## AgCu$_4$CoSn$_2$ in Pmm2, +1% (010) biaxial strain
r²SCAN results
longest distance from Sn to its first shell of neighbours: 3.104 Å
strain normal to the (010) plane: -1.799 %